Computed values

r²SCAN gives Ho2NiGe6 [Amm2] a total e–ph coupling constant of 0.49, a partial λ of the lowest three phonon branches relative to λ_tot of 29 %, a superconducting Tc without 4f moments of 0.84 K, a Tc (anisotropic gap, no 4f moments) of 1.3 K, a McMillan estimate of Tc with the 4f electrons treated as non-magnetic of 0.95 K and a Tc (Allen-Dynes, no 4f moments) of 0.97 K.